Calculations on Ba4BiNTe [I4mm] (element: Ba) with PBEsol, harmonic yield a ratio of upper to lower edge frequency of the lowest phonon band gap (PBEsol, 1 if no gap) of 1.07, a ZPE (PBEsol) of 19.7 meV/atom, a vibrational entropy at 298 K (PBEsol) of 339.5 J/(mol K), an average Ba vibrational frequency (PBEsol) of 75 1/cm, an average force constant of the Ba atoms from DFT-PBEsol of 56 N/m and a DFT-PBEsol per-axis ⟨u²⟩^(1/2) of Ba at T = 0 K of 0.0446 Å.